First-principles data

Compound & Symmetry & Theory & Result \\
\hline
Na$_2$SnO$_3$ & C2/c, monoclinic & r²SCAN & mean force-constant self-term for Na 72 N/m; mean force-constant self-term for Sn 409 N/m; mean force-constant self-term for O 182 N/m \\
monoclinic Sr$_2$ZnWO$_6$ & - & r²SCAN & mean force-constant self-term for Sr 103 N/m; mean force-constant self-term for Zn 131 N/m; mean force-constant self-term for W 630 N/m; mean force-constant self-term for O 199 N/m \\
Ga$_3$AlP$_4$ & P$\bar{4}$3m, cubic & r²SCAN & mean force-constant self-term for Ga 169 N/m; mean force-constant self-term for Al 187 N/m; mean force-constant self-term for P 203 N/m \\
Ge$_3$Si & P$\bar{4}$m2, tetragonal & r²SCAN & mean force-constant self-term for Ge 193 N/m; mean force-constant self-term for Si 200 N/m \\
TiV3O9 & Cc & r2SCAN+U & mean force-constant self-term for Ti 258 N/m; mean force-constant self-term for V 678 N/m; mean force-constant self-term for O 223 N/m \\
Ca$_8$N$_4$S & F$\bar{4}$3m, cubic & r²SCAN & mean force-constant self-term for Ca 110 N/m; mean force-constant self-term for N 106 N/m; mean force-constant self-term for S 103 N/m \\
Cu$_2$MgSnTe$_4$ & I$\bar{4}$, tetragonal & r2SCAN+rVV10 & mean force-constant self-term for Cu 66 N/m; mean force-constant self-term for Mg 85 N/m; mean force-constant self-term for Sn 139 N/m; mean force-constant self-term for Te 114 N/m \\
Li4Sr3Si2N6 & C2/m & r²SCAN & mean force-constant self-term for Li 81 N/m; mean force-constant self-term for Sr 116 N/m; mean force-constant self-term for Si 496 N/m; mean force-constant self-term for N 232 N/m \\
Heusler Co2FeGe & Fm-3m & r²SCAN & mean force-constant self-term for Co 169 N/m; mean force-constant self-term for Fe 170 N/m; mean force-constant self-term for Ge 170 N/m \\
BaSrMgAsP & Cmc2$_1$, orthorhombic & r2SCAN+rVV10 & mean force-constant self-term for Ba 64 N/m; mean force-constant self-term for Sr 84 N/m; mean force-constant self-term for Mg 83 N/m; mean force-constant self-term for As 87 N/m; mean force-constant self-term for P 93 N/m \\
Cu$_6$WSiS$_8$ & P6$_3$mc, hexagonal & r²SCAN & mean force-constant self-term for Cu 80 N/m; mean force-constant self-term for W 481 N/m; mean force-constant self-term for Si 264 N/m; mean force-constant self-term for S 174 N/m \\
NiInGaF$_6$ & P312, trigonal & r2SCAN+U & mean force-constant self-term for Ni 237 N/m; mean force-constant self-term for In 23 N/m; mean force-constant self-term for Ga 360 N/m; mean force-constant self-term for F 122 N/m \\
Ag$_2$Cu$_2$TiS$_4$ & I$\bar{4}$2m, tetragonal & r²SCAN & mean force-constant self-term for Ag 43 N/m; mean force-constant self-term for Cu 76 N/m; mean force-constant self-term for Ti 291 N/m; mean force-constant self-term for S 146 N/m \\
Sr$_2$GeO$_4$ & P2$_1$/c, monoclinic & r²SCAN & mean force-constant self-term for Sr 115 N/m; mean force-constant self-term for Ge 602 N/m; mean force-constant self-term for O 204 N/m \\
SO3 & P21/c & r2SCAN+rVV10 & mean force-constant self-term for S 1218 N/m; mean force-constant self-term for O 411 N/m \\
MgO & P6$_3$mc, hexagonal & r²SCAN & mean force-constant self-term for Mg 220 N/m; mean force-constant self-term for O 213 N/m \\
Ga2SnTe & I-42d & r2SCAN+rVV10 & mean force-constant self-term for Ga 112 N/m; mean force-constant self-term for Sn 153 N/m; mean force-constant self-term for Te 104 N/m \\
thortveitite-type In$_2$Si$_2$O$_7$ & - & r²SCAN & mean force-constant self-term for In 267 N/m; mean force-constant self-term for Si 723 N/m; mean force-constant self-term for O 318 N/m \\
DyAg2In & Fm-3m & r²SCAN & mean force-constant self-term for Dy 110 N/m; mean force-constant self-term for Ag 54 N/m; mean force-constant self-term for In 75 N/m \\
InTe$_2$Se & P2$_1$/m, monoclinic & r2SCAN+rVV10 & mean force-constant self-term for In 96 N/m; mean force-constant self-term for Te 70 N/m; mean force-constant self-term for Se 97 N/m \\
CaZn$_2$N$_2$ & P$\bar{3}$m1, trigonal & r²SCAN & mean force-constant self-term for Ca 134 N/m; mean force-constant self-term for Zn 143 N/m; mean force-constant self-term for N 163 N/m \\
Na$_2$Ca$_2$(CO$_3$)$_3$ & Amm2, orthorhombic & r²SCAN & mean force-constant self-term for Na 59 N/m; mean force-constant self-term for Ca 122 N/m; mean force-constant self-term for C 908 N/m; mean force-constant self-term for O 390 N/m \\
antiperovskite MgNi$_3$C & - & r²SCAN & mean force-constant self-term for Mg 101 N/m; mean force-constant self-term for Ni 123 N/m; mean force-constant self-term for C 256 N/m \\
BaSrSn & Pnma & r²SCAN & mean force-constant self-term for Ba 36 N/m; mean force-constant self-term for Sr 54 N/m; mean force-constant self-term for Sn 53 N/m \\